Simulation summary

When Li₃PbBi₃ZnCl₁₆ (No. 3) is calculated with r²SCAN+rVV10, the magnetic moment is 0.00 μ_B/atom.
We ran r2SCAN on Zr₂Au₃ (No. 129) and found that its unscreened free-electron (Drude) plasma energy is 3.03 eV, its smallest principal value of unscreened ħω_p is 1.68 eV, its energy of the lowest-lying plasmon is 12.45 eV, its solar absorptance at zero transmittance is 48 %, its T_vis of a 10 nm film is 19 % and its spectral width of the indefinite-permittivity range is 0.00 eV.
We ran HSE06 on GeSb₂O₇ (No. 15) and found that its calculated smallest direct band-gap energy E_g,dir is 2.59 eV and its calculated energy gap including spin-orbit interaction is 2.57 eV.
We ran r2SCAN on HfZr5GaSb2 (Amm2) (-1% biaxial strain in the (001) plane) and found that its cell volume per atom is 21.6 Å3/atom.
When Mg2Nb2VO8 (C2/c) is calculated with r²SCAN+U, the C44 is 76.2 GPa, the C55 is 61.5 GPa, the C66 is 62.6 GPa, the C15 is -14.4 GPa, the C25 is -0.1 GPa and the C35 is -33.1 GPa.
We ran optPBE-vdW on Ta₅Cr₂ (No. 166) (+1.5% biaxial strain in the (0001) plane) and found that its density of states within about 0.2 eV of the Fermi energy is 1.118 states/eV per atom, its E_strain is 6.902 meV/atom and its mean in-plane stress σ_∥ (positive = tensile) is 4.403 GPa.
When a V_O center in La(CO₃)F (No. 189) (site 3g at 0.42 0 0.5) is calculated with DD-RSH-CAM (remark: The perfect crystal gains by a distortion that a defect or a carrier set off in another calculation, so it is probably unstable at 0 K, and these numbers are for the undistorted form), the E(1-/2-) - E_VBM is 7.87 eV and the E_CBM - E(1-/2-) is 1.36 eV.
When R3̄m RbErO₂ (0001) with a R3̄m BaSiF₆ (112̄0) overlayer is calculated with r²SCAN+rVV10 with HSE06 band edges (remark: 4f levels left out), the valence band offset ΔE_v (positive if lower in RbErO₂) is -8.33 eV and the conduction band offset ΔE_c (positive if lower in RbErO₂) is -3.10 eV.